At the r2SCAN+rVV10 with HSE06 band edges level, Mo0.75W0.25S2/MoS2 bilayer (remark: this method failed a lab check: barrier for holes) shows a hole barrier from the lower sheet into the upper of -0.0922 eV.
According to r2SCAN+rVV10 with HSE06 band edges, PtTe2/PbI2 bilayer (remark: this method failed a lab check: barrier for holes) has a hole barrier from the lower sheet into the upper of -2.24 eV.
At the r2SCAN+rVV10 with HSE06 band edges level, SiH/PbI2 bilayer (remark: this method failed a lab check: barrier for holes) shows a hole barrier from the lower sheet into the upper of -1.23 eV.
According to r2SCAN+rVV10 with HSE06 band edges, MoTe2/ZnPS3 bilayer (remark: this method failed a lab check: barrier for holes) has a hole barrier from the lower sheet into the upper of -1.694 eV.